[DFT-r2SCAN] Fe4CoGe (P4/mmm): conventional cell volume (Z = 1) = 71.88 Å³
[DFT-PBEsol] cubic Se (Pm-3m): volume of the conventional unit cell (1 atom) = 21.62 Å³, volume per atom = 21.62 Å³
[PBEsol+D3] rhombohedral Cu3K2CsAs2 (R-3m): cell volume (hexagonal axes, 24 atoms) = 580.5 Å³
[DFT-r2SCAN] orthorhombic Cr2BiO5 (P212121): conventional cell volume = 377.0 Å³, number of atoms in the cell = 32
[BLYP] orthorhombic Hg2Ba (Imma) (remark: doubtful: it relaxed to a cell whose proportions differ from the given one's by over 8%): volume of the conventional unit cell = 395.7 Å³, number of atoms in the cell = 12, volume per atom = 32.98 Å³
[DFT-r2SCAN] monoclinic Sc3NaK2Se6 (Cm): volume of the unit cell (24 atoms) = 610.4 Å³, volume per atom = 25.43 Å³
[rev-vdW-DF2] rhombohedral Al3RuHf2 (R-3m): volume of the conventional unit cell (hexagonal axes) = 300.7 Å³, number of atoms in the cell = 18
[DFT-r2SCAN] BaPt3B2 (P6/mmm): unit cell volume = 90.81 Å³, number of atoms in the cell = 6
[DFT-r2SCAN] monoclinic PdK2I2Br4 (Cm): conventional cell volume = 597.4 Å³, number of formula units Z = 2
[PET-OMat-S (machine-learned potential)] monoclinic TaLuSe4 (P2/c): unit-cell volume = 297.9 Å³, number of atoms in the cell = 12
[SevenNet-l3i5 (machine-learned potential)] orthorhombic Ti2LuCsO6 (Amm2): conventional cell volume = 268.1 Å³, number of atoms in the cell = 20
[r²SCAN+rVV10] C12H17IO3 (P21): volume of the unit cell (Z = 2) = 634.9 Å³, volume per atom = 9.620 Å³
[DFT-r2SCAN] tetragonal Al2IrNiMn4 (P-4m2): unit cell volume = 106.7 Å³, number of formula units Z = 1
[DFT-PBE] monoclinic V2NbTaO10 (Pm): cell volume V = 187.5 Å³, number of formula units Z = 1, volume per atom = 13.40 Å³
[DFT-PBE] TiHfSi (P63/mmc): unit cell volume (6 atoms) = 100.7 Å³
[DFT (LDA)] trigonal Ge2Al2O5 (P-3m1): unit-cell volume = 96.31 Å³, number of formula units Z = 1, volume per atom = 10.70 Å³